First-principles data

Formula	Symmetry	Theory	Remark	Result
HfMo2Ga2	P4/mbm	DFT-r2SCAN	-	interband ε2 (0.5 eV) 37; interband ε2 (0.75 eV) 29; interband ε2 (1 eV) 19; interband ε2 (1.25 eV) 19; interband ε2 (1.5 eV) 20; interband ε2 (2 eV) 18
CsCoF3	C2/m	r2SCAN+U	-	mean Bader basin volume (Cs) 31.7 Å³; mean Bader basin volume (Co) 9.2 Å³; mean Bader basin volume (F) 14.1 Å³
Zn3STe2	Cmc21	DFT-r2SCAN	-	energy of formation -0.68 eV/atom
CaMnCoP2	I-4m2	RPA@r2SCAN	doubtful: it includes the strain energy of another functional's geometry	energy of formation -0.77 eV/atom
Al4(P2S6)3	C2	r2SCAN+rVV10	-	lattice thermal conductivity in its best direction at 300 K by the Boltzmann equation in r2SCAN 7.92 W/(m K)
Zr4Ag3Au	P4mm	DFT-r2SCAN	-	mean interband ε2 from 800 to 2500 nm 19
HfCuSn	P-62m	DFT (LDA)	doubtful: it includes the strain energy of another functional's geometry	energy of formation -0.22 eV/atom
MgIr2Al	P4/mmm	DFT-r2SCAN	-	shear modulus 122 GPa; Young's modulus 306 GPa; Poisson ratio 0.25; density 13 g/cm³; hydrostatic bulk modulus 207 GPa; universal anisotropy index 0.04
Er2Ni2Si3	Cmcm	r2SCAN with the coupling to phonons	-	Sommerfeld coefficient γ in r2SCAN 10.83 mJ/(mol K²)
ZrS	P63/mmc	DFT-r2SCAN	-	mean Bader basin volume (Zr) 14.6 Å³; mean Bader basin volume (S) 20.9 Å³
non-crystalline Se-As (29 at.% As, balance Se)	-	r2SCAN+rVV10	a learned potential made the glass; its conductivities tend to be high	Cahill-Pohl minimum thermal conductivity at 300 K 0.25 W/(m K); Cahill-Pohl minimum thermal conductivity at high temperature 0.25 W/(m K); longitudinal speed of sound 2.10 km/s; transverse speed of sound 1.12 km/s
K3Ce3InSe8	R-3m	r2SCAN+rVV10	-	electrons per atom (filled shells, K 3p) 6.0; band centre from the Fermi level (filled shells, K 3p) -13.82 eV; electrons per atom (filled shells, Ce 5d) 1.9; electrons per atom (filled shells, Ce 4f) 1.2; electrons per atom (filled shells, In 5s) 1.0
AgP3Se6	C2	r2SCAN + SOC	-	valence spin splitting 12 meV; valence spin splitting coefficient α 0.22 eV Å; conduction spin splitting 50 meV
LaAl4	I4/mmm	WC	-	density of states within about 0.2 eV of the Fermi level 0.495 states/eV per atom
Co(SO4)2	C2/m	r2SCAN+U+rVV10	-	distance to the next valence band of its spin 0.05 eV
Sr3AlN3	P63/m	DFT-r2SCAN	-	bulk modulus 63 GPa